{"formula": "trigonal ZrNb3In2C2 (zirconium niobium indium carbide)", "sg": "P3m1", "xc": "r²SCAN", "reflectivity (450 nm) [%]": 50, "reflectivity (550 nm) [%]": 49, "reflectivity (633 nm) [%]": 49, "reflectivity (650 nm) [%]": 49}
{"formula": "tetragonal intermetallic RuPd2Al3", "sg": "P4/mmm", "xc": "r²SCAN", "reflectivity (450 nm) [%]": 37, "reflectivity (550 nm) [%]": 53, "reflectivity (633 nm) [%]": 57, "reflectivity (650 nm) [%]": 56}
{"formula": "tetragonal Ag2PdGeSe4", "sg": "I-4", "xc": "r2SCAN+rVV10", "reflectivity (450 nm) [%]": 21, "reflectivity (550 nm) [%]": 21, "reflectivity (633 nm) [%]": 23, "reflectivity (650 nm) [%]": 24}
{"formula": "MgIr2Zn3Ge2", "sg": "P3m1", "xc": "r²SCAN", "reflectivity (450 nm) [%]": 51, "reflectivity (550 nm) [%]": 47, "reflectivity (633 nm) [%]": 45, "reflectivity (650 nm) [%]": 46}
{"formula": "monoclinic CaPd3Sb2 (calcium palladium antimonide)", "sg": "C2/m", "xc": "r²SCAN", "reflectivity (450 nm) [%]": 38, "reflectivity (550 nm) [%]": 44, "reflectivity (633 nm) [%]": 53, "reflectivity (650 nm) [%]": 55}
{"formula": "tetragonal intermetallic Sr2Zn3Al4Sn", "sg": "P-4m2", "xc": "r²SCAN", "reflectivity (450 nm) [%]": 61, "reflectivity (550 nm) [%]": 57, "reflectivity (633 nm) [%]": 59, "reflectivity (650 nm) [%]": 58}
{"formula": "HfTa2N", "sg": "P4/nmm", "xc": "r²SCAN", "reflectivity (450 nm) [%]": 49, "reflectivity (550 nm) [%]": 50, "reflectivity (633 nm) [%]": 62, "reflectivity (650 nm) [%]": 64}
{"formula": "Y2Cu4Ga3Si", "sg": "P-4m2", "xc": "r²SCAN", "reflectivity (450 nm) [%]": 49, "reflectivity (550 nm) [%]": 49, "reflectivity (633 nm) [%]": 60, "reflectivity (650 nm) [%]": 61}
{"formula": "triclinic intermetallic AgInSn", "sg": "P1", "xc": "r²SCAN", "reflectivity (450 nm) [%]": 75, "reflectivity (550 nm) [%]": 76, "reflectivity (633 nm) [%]": 75, "reflectivity (650 nm) [%]": 76}
{"formula": "MgRh3Ga2", "sg": "P6/mmm", "xc": "r²SCAN", "reflectivity (450 nm) [%]": 58, "reflectivity (550 nm) [%]": 64, "reflectivity (633 nm) [%]": 64, "reflectivity (650 nm) [%]": 64}
{"formula": "monoclinic intermetallic CaIn6Bi2", "sg": "C2/m", "xc": "r2SCAN+rVV10", "reflectivity (450 nm) [%]": 73, "reflectivity (550 nm) [%]": 74, "reflectivity (633 nm) [%]": 74, "reflectivity (650 nm) [%]": 74}
{"formula": "orthorhombic intermetallic Mg5HfPt6", "sg": "Cmmm", "xc": "r²SCAN", "reflectivity (450 nm) [%]": 55, "reflectivity (550 nm) [%]": 59, "reflectivity (633 nm) [%]": 66, "reflectivity (650 nm) [%]": 67}
{"formula": "orthorhombic intermetallic Y3NiRu", "sg": "Pmmn", "xc": "r²SCAN", "reflectivity (450 nm) [%]": 53, "reflectivity (550 nm) [%]": 56, "reflectivity (633 nm) [%]": 56, "reflectivity (650 nm) [%]": 57}
{"formula": "hexagonal intermetallic Hf2Fe3Ir", "sg": "P63/mmc", "xc": "r²SCAN", "reflectivity (450 nm) [%]": 58, "reflectivity (550 nm) [%]": 58, "reflectivity (633 nm) [%]": 60, "reflectivity (650 nm) [%]": 61}
{"formula": "tetragonal Ta3Si (tantalum silicide)", "sg": "I-4", "xc": "r²SCAN", "reflectivity (450 nm) [%]": 51, "reflectivity (550 nm) [%]": 53, "reflectivity (633 nm) [%]": 56, "reflectivity (650 nm) [%]": 56}
{"formula": "rhombohedral intermetallic Fe6Co", "sg": "R-3", "xc": "r²SCAN", "reflectivity (450 nm) [%]": 51, "reflectivity (550 nm) [%]": 53, "reflectivity (633 nm) [%]": 55, "reflectivity (650 nm) [%]": 55}